Calculated properties

orthorhombic O<sub>8</sub>Ta<sub>2</sub>TiV in #44; PET-OMat-S (machine-learned potential); cell volume V 279.1 Å³; number of formula units Z 2
NbBS in P-3m1; r2SCAN+rVV10; cell volume V (Z = 2) 84.60 Å³
MgTi10H8 in R-3m; GGA-PBE; cell volume V (hexagonal axes, 57 atoms) 609.9 Å³; volume per atom 10.70 Å³
trigonal AlBiBr<sub>4</sub> in #144; r2SCAN+D4; cell volume V (Z = 3) 624.1 Å³
triclinic Ca<sub>3</sub>CuNi<sub>4</sub>O<sub>32</sub>S<sub>8</sub> in #2; r2SCAN+U; cell volume V (Z = 1) 569.3 Å³; volume per atom 11.86 Å³
C54-titanium disilicide; SevenNet-0 (machine-learned potential); cell volume V 341.5 Å³; number of formula units Z 8; volume per atom 14.23 Å³
rhombohedral ordered GaSe<sub>0.5</sub>S<sub>0.5</sub> in #160; PET-OMAD-S+D3(BJ) (machine-learned potential); cell volume V (hexagonal axes) 257.3 Å³; number of atoms in the cell 12; volume per atom 21.44 Å³
orthorhombic As<sub>3</sub>Ga<sub>5</sub>Se<sub>3</sub> in #25; GGA-PBEsol; cell volume V (Z = 1) 260.9 Å³; volume per atom 23.71 Å³
NbMnIrGa in F-43m; r²SCAN; cell volume V 239.8 Å³; number of atoms in the cell 16
ScNi4In in F-43m; HISS; cell volume V (Z = 4) 316.6 Å³
tetragonal BiLuO<sub>8</sub>V<sub>2</sub> in #119; LDA; cell volume V 310.5 Å³; number of atoms in the cell 24; volume per atom 12.94 Å³
orthorhombic molybdic anhydride in #57; r2SCAN+U; cell volume V (32 atoms) 430.1 Å³; volume per atom 13.44 Å³